DFT results

formula; space group; case; functional; average first-neighbour V–V interatomic distance [Å]; average first-neighbour V–Nb interatomic distance [Å]; average first-neighbour V–Pt interatomic distance [Å]; average first-neighbour Nb–Nb interatomic distance [Å]; average first-neighbour Nb–Pt interatomic distance [Å]
V0.5Nb0.5Pt2; Immm; random alloy; DFT (r2SCAN); 2.64; 2.78; 2.77; 2.92; 2.78